Task: estimate the r2SCAN result for SrPd2In2 (space group Pnma).
Answer: states at the Fermi level per eV per atom of its element (Sr 4d) 0.39, states at the Fermi level per eV per atom of its element (Pd 4d) 0.20, states at the Fermi level per eV per atom of its element (In 5s) 0.072 and states at the Fermi level per eV per atom of its element (In 5p) 0.61

Task: estimate the r2SCAN result for Au13Zn3 (space group P4mm).
Answer: mean interband ε2 from 800 to 2500 nm 49